LiGe₂N₃ [Cmc2₁, No. 36]; DFT (r2SCAN); lattice thermal conductivity in its best direction at 300 K by the Boltzmann equation in r2SCAN 61.88 W/(m K)
Fe2Pt [Pnma]; r²SCAN with spin–orbit coupling; magnetic anisotropy constant 1.53 MJ/m³; magnetic anisotropy energy 0.19 meV per magnetic atom; magnetic anisotropy field 2.1 T; magnetic hardness parameter 0.75; bound on the energy product 675 kJ/m³; spin magnetisation 1.84 T